Calculated properties

formula & space group & system & functional & remark & result & lab value \\
\hline
ReRh$_2$ & Cmcm & - & HSE & - & frequency of the lowest Γ-point optical mode (negative values denote imaginary frequencies) 104.5 cm⁻¹ & - \\
LiTl$_2$CuSe$_4$ & I$\bar{4}$ & - & HSE & - & calculated min. direct gap 0.59 eV; calculated SOC-corrected band gap 0.49 eV; calculated lowest direct bandgap including spin-orbit interaction 0.49 eV & - \\
Ti$_2$Ge & Pnma & - & r²SCAN & - & minimum Ti–Ge interatomic distance 2.57 Å & - \\
YAlO$_3$ & R$\bar{3}$c & - & r2SCAN shifted to the HSE06 gap & - & ordinary refractive index at 589 nm 1.96; index of refraction along c at a wavelength of 589 nm 1.91 & YAlO3 (Pnma): refractive index 1.95, refractive index 1.95 (single crystal, at 370 nm, Ce-activated) \\
Mg4AuIn2 & I4/mmm & - & r²SCAN & - & intraband plasma frequency Ω$_p$ 6.9 eV; rms electron speed at E$_F$ 1.17 ×10⁶ m/s; D(E$_F$) including both spins 0.30 per eV per atom; EPC constant λ 0.34; λ$_{tr}$ 0.32; median phonon energy weighted by α_tr²F(ω)/ω 10 meV & - \\
MgMoRu2 & Fm-3m & - & r²SCAN & - & Mo 4d orbital occupancy per atom 5.1; occupied Mo 4d band centre relative to E$_F$ -3.46 eV; Ru 4d orbital occupancy per atom 7.5; occupied Ru 4d band centre relative to E$_F$ -2.80 eV & - \\
B1 KI(110) grown on half-Heusler LiAlGe(110) & - & - & r2SCAN+rVV10 & - & work of separation 0.294 J/m^2; shortest nearest-neighbour distance across the interface 2.75 Å; interface dipole -0.763 eV & - \\
K2NiF4-type Sr$_2$TiO$_4$ & - & Ti antisite on the Sr site, growth conditions giving the lowest defect formation energy & r2SCAN with HSE06 band edges & further charges may be stable & formation energy (charge +2, Fermi level at VBM) -4.88 eV; formation energy (charge +1, Fermi level at VBM) -1.50 eV & - \\
W$_2$Se$_2$STe & Cm & - & r2SCAN+rVV10 & doubtful & m$_h$* (harmonic average over directions) 0.651 mₑ & - \\
NaYb(CO3)2 & Pmc21 & - & r²SCAN & - & CBM effective mass 37.00 mₑ & - \\
Zr$_5$SnGe$_2$ & I4/mcm & - & r²SCAN & - & shear elastic modulus 70.5 GPa; E 177 GPa; Poisson's ratio 0.26; density 7.20 g/cm3; inverse volume compressibility 121 GPa; universal anisotropic index 0.13 & - \\
BeZn$_4$S$_4$Te & R3m & uniaxial strain ε = -1.2% along [11$\bar{2}$0] & HSE & - & frequency of the lowest Γ-point optical mode (negative values denote imaginary frequencies) 38.12 cm⁻¹ & - \\